Simulation summary

Formula; Space group; Case; Functional; Median phonon MFP for thermal transport [nm]; Median group velocity of heat-carrying phonons [km/s]; Median τ of heat-carrying phonons [ps]
K2LiAlH6; R-3m; at 300 K; DFT (r2SCAN); 54; 3.5; 14
Eu2BrClF2; P4mm; at 600 K; DFT (r2SCAN); 6.2; 1.9; 3.1
orthorhombic Nd2TiO5; -; T = 300 K; DFT (r2SCAN); 60; 3.0; 17
copper(II) hexafluoroantimonate (CuSb2F12); P-1; T = 300 K; r²SCAN+rVV10; 7.8; 1.8; 3.9
Hf2ZrNi4Bi4; I-42m; T = 300 K; DFT (r2SCAN); 97; 2.1; 44
Mg2AsN3; Cmc21; at 300 K; DFT (r2SCAN); 140; 4.3; 27
antifluorite dilithium telluride; -; T = 300 K; DFT (r2SCAN); 38; 2.0; 18
D023 MnPd3; I4/mmm; at 600 K; DFT (r2SCAN); 5.1; 2.3; 2.1
Ce3CdAlS7; P63; T = 300 K; DFT (r2SCAN); 36; 2.3; 13
NiFeGaO4; Imma; T = 300 K; r²SCAN+U; 170; 4.0; 36
CoMn(PO4)2; P21/m; T = 300 K; r²SCAN+U; 34; 3.4; 9.5
RbBaPS4; Pnma; T = 300 K; r²SCAN+rVV10; 4.8; 1.6; 3.1
InAlTeO6; P-31c; T = 300 K; DFT (r2SCAN); 69; 3.6; 18
AgNiF3; Cmcm; T = 300 K; r²SCAN+U; 4.6; 2.0; 2.3
USb2O6; C2/m; T = 600 K; r²SCAN+rVV10; 8.8; 2.2; 3.8
orthorhombic strontium hafnium oxide; Pnma; T = 600 K; DFT (r2SCAN); 6.3; 2.7; 2.4
Ba2Zr7O16; R-3; T = 600 K; DFT (r2SCAN); 16; 3.5; 4.0
LaTeCl; P4/nmm; T = 600 K; r²SCAN+rVV10; 6.3; 2.2; 3.3
Ag3Sn2Si3P6; I-43m; T = 600 K; DFT (r2SCAN); 7.2; 1.8; 3.6
monoclinic MnSb2S4; C2/m; T = 300 K; r²SCAN+rVV10; 17; 1.9; 8.3
Ba2SiTe2Se2; P21/m; T = 600 K; r²SCAN+rVV10; 8.9; 1.6; 4.9
TiW7; Im-3m; T = 600 K; DFT (r2SCAN); 75; 2.7; 27
Li16Nb2ON8; R-3; T = 600 K; DFT (r2SCAN); 10; 5.2; 1.6
beta-bismuth orthotantalate; -; T = 300 K; DFT (r2SCAN); 7.3; 2.0; 4.3
Cu7Ag; Fm-3m; at 600 K; DFT (r2SCAN); 2.6; 2.3; 1.1
barium yttrium oxide (BaY2O4); Fd-3m; T = 300 K; DFT (r2SCAN); 61; 2.6; 20
manganese thiophosphate (MnPS3); R-3; T = 600 K; r²SCAN+rVV10; 21; 3.2; 6.0
O1-NiO2; P-3m1; at 600 K; r²SCAN+U+rVV10; 75; 5.3; 11
pyrochlore terbium tin oxide; -; T = 600 K; DFT (r2SCAN); 21; 3.3; 5.6
CoGaTeO6; P42nm; at 300 K; r²SCAN+U; 110; 4.3; 20
MgInGaTe4; I-4; T = 300 K; r²SCAN+rVV10; 69; 1.5; 40
Cu2NiSiO5; C2/m; T = 300 K; r²SCAN+U; 60; 3.5; 17